When C5A3 (Ca5Al6O14) is calculated with HSE06, the cell volume is 1276 Å³ and the number of atoms in the cell is 100. When NaCo(CO3)2 [R3] is calculated with r²SCAN, the cell volume (hexagonal axes, Z = 3) is 302.7 Å³. We ran HSE06 on RbY(TeO3)2 [Pnma] and found that its cell volume is 758.0 Å³ and its number of formula units Z is 4. We ran r²SCAN on CaAg4In [F-43m] and found that its cell volume (24 atoms) is 490.1 Å³ and its volume per atom is 20.42 Å³. We ran PET-OMat-S (machine-learned potential) on Li3Y3AgCuZn [P-6] and found that its cell volume (9 atoms) is 192.4 Å³. When Ta6Cr7 [R-3m] is calculated with GGA-PBE, the cell volume (hexagonal axes) is 576.5 Å³, the number of formula units Z is 3 and the volume per atom is 14.78 Å³. We ran GGA-PBE on Fe2Co2PtNi [P4/mmm] and found that its cell volume (Z = 1) is 73.12 Å³ and its volume per atom is 12.19 Å³. When Sr3FeNb2O9 [P-3m1] is calculated with PBE+U, the cell volume is 199.9 Å³ and the number of atoms in the cell is 15.